First-principles data

When the 4H-SiC–Hf0.9Er0.1O1.95 interface is calculated with dielectric-dependent PBE0 (remark: a learned potential made the glass; 4f levels left out), the calculated band gap of the dielectric is 6.081 eV.

We ran r2SCAN meta-GGA on YRuSi2 (Pnma, No. 62) and found that its free-carrier plasma frequency is 2.72 eV, its rms band velocity at the Fermi level is 3.50 ×10⁵ m/s, its bulk resistivity × electron mean free path is 24.9 ×10⁻¹⁶ Ω m², its min. plasma freq. is 1.92 eV, its largest intraband plasma frequency is 3.28 eV and its electrical resistivity times electron mean free path (ρ·λ) for transport along the best axis is 17.0 ×10⁻¹⁶ Ω m².

When In8Ga (I4/mmm, No. 139) is calculated with r2SCAN meta-GGA, the spectral width of the hyperbolic regime is 0.00 eV and the absorptive part ε2 of the interband dielectric function averaged from 800 to 2500 nm is 37.

When ordered CaMg0.5Zn3.5 (P-4m2, No. 115) is calculated with r2SCAN meta-GGA, the principal EFG component Vzz at the Ca site is 1.21 ×10²¹ V/m², the Ca quadrupolar asymmetry parameter ηQ is 0.42, the size of the Ca NMR quadrupolar coupling CQ is 1.19 MHz, the highest ν_NQR(Ca) is 0.251 MHz, the principal EFG component Vzz at the Mg site is -0.60 ×10²¹ V/m² and the Mg quadrupolar asymmetry parameter ηQ is 0.00.